Simulation summary

compound, symmetry, method, remark, result
V₆W₆Fe, #166, GGA-PBE, -, net magnetic moment per f.u. 0.00 μB
TiVO₄, #65, r2SCAN+rVV10, -, total magnetic moment 1.00 μB per formula unit
Hf₄WMoTe₄, #65, r2SCAN+rVV10, -, net magnetic moment 0.00 μB per formula unit
Co₈AlO₄(PO₄)₃F₄, #1, r2SCAN+U, -, net magnetic moment per f.u. 0.00 μB
NiVAs₂, #31, GGA-PBE, another spin order may be lower, total magnetic moment 0.87 μB per formula unit
Mg5CdBi4, R3m, r²SCAN, -, total spin moment 0.00 μB/formula unit
ZnSb, #129, r2SCAN+rVV10, -, magnetic moment per formula unit 0.00 μB
HfCoIn, #63, r²SCAN, -, total magnetic moment per formula unit 0.00 μB
Gd2Co5B4, Fmmm, r²SCAN, the magnetic order is undecided, total spin moment 13.61 μB/formula unit
Ti₄CuGa₅, #123, r²SCAN, -, total spin moment 0.00 μB/formula unit
FeMoPBi, #156, GGA-PBE, another spin order may be lower, total spin moment 1.27 μB per formula unit
Cr₂ReOsB₂, #42, r²SCAN, -, total spin moment 0.00 μB/formula unit
KReF6, Fm-3m, TM, another spin order may be lower, total spin moment 2.0 μB/formula unit
Sb₃NF₆, #57, r2SCAN+rVV10, -, magnetic moment 0.00 μB/formula unit
Rh₃VAs₄, #6, DFT-LDA, another spin order may be lower, magnetic moment per formula unit 0.55 μB
LiIn5S8, F-43m, r²SCAN, -, net magnetic moment 0.00 μB per formula unit
hexagonal VB₂, -, r²SCAN, -, net magnetic moment 0.00 μB per formula unit
YMn₂Ge₂, #139, r²SCAN, other calculations of this phase find no net moment, net magnetic moment per f.u. 7.39 μB
La₃Ti₂O₇, #139, r²SCAN, -, magnetic moment 0.00 μB/formula unit
Tl₁₁CuPa₄F₃₂, #5, PBE0, -, total magnetic moment per formula unit 0.00 μB
Au₄I₃Cl, #35, rev-vdW-DF2, -, net magnetic moment 0.00 μB per formula unit
Sn₃GeO₈, #71, r2SCAN+rVV10, -, total spin moment 0.00 μB per formula unit
PrPt₄Tl, #139, r²SCAN, 4f moments left out, net magnetic moment 0.00 μB/formula unit
Cs₄TlPb₂BiF₁₂, #2, PBE0, -, net moment per formula unit 0.00 μB